Task: estimate the r2SCAN+rVV10 result for ZrPTe (P4/nmm).
Answer: zirconium 4d density of states at the Fermi energy per eV per zirconium atom 0.44, phosphorus 3p density of states at the Fermi energy per eV per phosphorus atom 0.10, tellurium 5s density of states at the Fermi energy per eV per tellurium atom 0.004 and tellurium 5p density of states at the Fermi energy per eV per tellurium atom 0.082

Task: estimate the HSE result for holes in the valence band of Cs$_{2}$NaErF$_{6}$ (Fm$\bar{3}$m) (remark: The holes are so heavy that they may hop rather than move in bands, which the calculation assumes).
Answer: Seebeck coefficient (1e+18 cm⁻³ doping, 300 K) 890 uV/K, Seebeck coefficient (1e+19 cm⁻³ doping, 300 K) 691 uV/K, Seebeck coefficient (1e+20 cm⁻³ doping, 300 K) 493 uV/K and Seebeck coefficient (1e+21 cm⁻³ doping, 300 K) 296 uV/K

Q: What does GGA-PBEsol give for SrLaZn$_{2}$Ga$_{2}$ (P$\bar{3}$m1)?
A: The lowest ω$_{opt}$(Γ) (< 0 if imaginary) is 74.75 cm^-1, the phonon resistivity ρ$_{ph}$ perpendicular to c at T = 300 K is 43.04 μΩ cm, the phonon-induced electrical resistivity in the c direction at 300 K is 74.73 μΩ cm, the electron-phonon coupling strength λ is 0.558 and the electron mean free path at 300 K is 5.462 nm.

Q: What does r²SCAN give for Pd$_{4}$AgSe (P2$_{1}$/m)?
A: The average Bader charge of Pd is -0.02 e, the average Bader charge of Ag is 0.17 e and the average Bader charge of Se is -0.07 e.

Task: estimate the r2SCAN+rVV10 result for RbMgNpBr$_{6}$ (P$\bar{3}$1c).
Answer: convex hull distance ΔE$_{hull}$ 68 meV atom⁻¹, cohesive energy 3.66 eV per atom, mass density 4.19 g/cc and formation enthalpy with spin-orbit coupling -1.805 eV per atom

Q: What does r²SCAN give for LiAg$_{5}$F$_{8}$ (C2)?
A: The convex hull distance ΔE$_{hull}$ is 33 meV atom⁻¹, the cohesive energy is 3.13 eV per atom and the mass density is 6.26 g/cc.

Task: estimate the HSE result for Hg$_{2}$SiSe$_{4}$ (I$\bar{4}$2m).
Answer: calculated smallest valence-to-conduction band separation at the same k-point 1.67 eV

Task: estimate the r2SCAN and r2SCAN+rVV10 result for Tl$_{3}$PbCl$_{5}$ (P4$_{1}$).
Answer: high-frequency dielectric constant 4.59, ionic dielectric constant ε$_{ion}$ 24.7, refractive index 2.14, n$_{max}$ − n$_{min}$ 0.020, below-bandgap Fresnel reflectance 0.132 and electronic polarizability 33.4 Å³ per formula unit

Task: estimate the r2SCAN+rVV10 result for Rb$_{3}$InNp$_{2}$S$_{6}$ (C2/m).
Answer: abs(m$_{spin}$) on Np (SOC) 3.46 μB and total spin moment M$_{spin}$ with spin–orbit coupling (SOC) 7.74 μB per formula unit

Task: estimate the r²SCAN result for Ti$_{4}$V$_{2}$In$_{3}$C$_{3}$ (C2/c).
Answer: formation energy per atom -0.68 eV per atom

Task: estimate the r2SCAN+rVV10 result for $\mathrm{Sb_{Te}}$ in Cd$_{5}$S$_{3}$Te$_{2}$ (Cm) (sublattice concentration 1/6) (remark: doubtful: it includes the strain energy of another functional's geometry).
Answer: ΔE$_{sub}$ 1.66 eV

Task: estimate the SevenNet-0 (machine-learned potential) result for GeC$_{2}$Si$_{5}$ (I$\bar{4}$).
Answer: average volume per atom 14.7 Å³/atom

Task: estimate the r²SCAN result for ScZrVFe$_{3}$ (P6$_{3}$mc).
Answer: largest atomic magnetic moment 2.40 μB, saturation magnetic polarisation J$_{s}$ 0.41 T and Fermi-level spin polarization magnitude 10 %

Q: What does HSE give for HoCuW2O8 (P2/c) (remark: 4f levels left out)?
A: The calculated band-gap energy is 2.07 eV.

Task: estimate the r2SCAN+rVV10 result for CaSn5Br12 (C2/m).
Answer: convex hull distance ΔE$_{hull}$ 42 meV atom⁻¹, cohesive energy 3.11 eV per atom, mass density 4.38 g/cc and formation enthalpy with spin-orbit coupling -1.024 eV per atom

Q: What does r²SCAN give for the (01$\bar{1}$1) surface of Dy$_{2}$O$_{2}$(CN$_{2}$) (P$\bar{3}$m1)?
A: The E$_{surf}$ is 0.78 J/m^2.

Task: estimate the r2SCAN+rVV10 result for a substitutionally disordered alloy of Sn$_{0.111}$Hf$_{0.889}$Se$_{2}$ (P$\bar{3}$m1).
Answer: average Sn–Se bond length 2.71 Å and average Hf–Se bond length 2.67 Å

Task: estimate the DD-RSH-CAM result for Al on Zn's site in SrZn2(AsO4)2 (P21/c) (site 4e at 0.08 0.69 0.05).
Answer: trap level E$_{t}$ − E$_{v}$ (1+/1−) 6.56 eV and trap depth E$_{c}$ − E$_{t}$ (1+/1−) 1.14 eV

Q: What does r²SCAN give for Ca2MnN3 (Cmce)?
A: The average volume per atom is 13.5 Å³/atom.

Task: estimate the r²SCAN result for MgZnIn$_{4}$O$_{8}$ (F$\bar{4}$3m) (-0.75% uniaxial strain parallel to [111]).
Answer: lowest ω$_{opt}$(Γ) (< 0 if imaginary) 81.95 cm^-1, average κ$_{L}$ at 300 K 18.52 W/(m·K), lattice contribution to the thermal conductivity normal to the c axis at 300 K 18.55 W/(m·K), phonon thermal conductivity along the c-axis at 300 K 18.44 W/(m·K) and κ$_{l}$,avg (300 K, no isotope scattering) 18.63 W/(m·K)

Q: What does r²SCAN give for the (100) surface of YAG (Y3Al5O12) (Ia-3d) (ending in half a plane of YAl over 2 O, from the bulk band edges)?
A: The surface electron affinity (EA) is 1.79 eV.

Q: What does r²SCAN give for Na$_{2}$Ca$_{3}$Al$_{2}$F$_{14}$ (I2$_{1}$3) (at a temperature of 300 K)?
A: The phonon thermal conductivity (κ$_{ph}$) is 1.1 W/(m·K), the phonon thermal conductivity of the isotopically pure crystal is 1.1 W/(m·K), the κ$_{L}$ at 100 nm grain size is 1.1 W/(m·K), the phonon thermal diffusivity is 0.42 mm²/s, the constant-volume volumetric heat capacity ρc_v is 2.70 MJ/(m³ K) and the heat-capacity-weighted anharmonic phonon linewidth as a percentage of frequency is 5.6.

Q: What does r2SCAN+U give for Fe$_{3}$TiSn$_{2}$(PO$_{4}$)$_{6}$ (R3)?
A: The abs(m$_{spin}$) on Fe (SOC) is 4.01 μB.

Task: estimate the r2SCAN+U shifted to the HSE06 gap result for Na4UMo4O16 (I41/a).
Answer: static index of refraction (electronic only) 1.90, high-frequency dielectric constant 3.59, refractive index at 589 nm 1.94, zero-frequency electronic birefringence Δn(0) 0.012, birefringence value (Δn) at λ = 589 nm 0.012 and Abbe coefficient 27

Q: What does LAK give for lawrencite (FeCl$_{2}$) (R$\bar{3}$m)?
A: The calculated smallest valence-to-conduction band separation at the same k-point is 1.17 eV.

Task: estimate the r²SCAN result for La$_{8}$Ge$_{5}$Si (I$\bar{4}$).
Answer: NN La–Si separation 3.07 Å and NN La–Ge separation 3.08 Å

Task: estimate the r²SCAN result for Mg$_{4}$Pd$_{2}$InAl (P$\bar{6}$m2).
Answer: reflectivity (450 nm) 50 %, reflectivity (550 nm) 59 %, reflectivity (633 nm) 63 % and reflectivity (650 nm) 63 %

Task: estimate the r²SCAN result for La2NiPt4Si3 (P-4m2).
Answer: average volume per atom 18.1 Å³/atom

Q: What does PBE+U give for Na5CrNi4O10 (R-3m)?
A: The net magnetic moment μ is 0.35 μ_B/atom.

Q: What does PET-OMat-S (machine-learned potential) give for Cu$_{2}$HgSnS$_{2}$Te$_{2}$ (C2)?
A: The average volume per atom is 26.2 Å³/atom.

Task: estimate the r²SCAN result for Ba(IO3)2·H2O (C2/c).
Answer: convex hull distance ΔE$_{hull}$ 0.0 meV atom⁻¹, cohesive energy 3.54 eV per atom, mass density 4.66 g/cc and formation enthalpy with spin-orbit coupling -1.105 eV per atom
When it is measured, the density is 4.657 g/cm³ (monoclinic, 291 K) and the formation enthalpy is -1337 kJ/mol for Ba(IO3)2(H2O) (monoclinic, 298 K).

Task: estimate the HSE result for C$_{26}$H$_{30}$Co$_{2}$N$_{16}$O$_{6}$ (P$\bar{1}$).
Answer: calculated band-gap energy 2.08 eV